Simulation summary

| compound | functional | remark | result |
|---|---|---|---|
| film of LaZn5(10-10) [P6/mmm] on MgGeP2(110) [I-42d] | r²SCAN+rVV10 | this method failed a lab check: work of separation | work of separation W_sep 2.01 J/m2 |
| film of Rb2ZnCl4(001) [Pnma] on SrTiO3(110) [Pm-3m] | r²SCAN+rVV10 | - | work of separation W_sep 0.544 J/m2; shortest distance across the interface 2.67 Å; potential step due to the interface dipole -1.17 eV |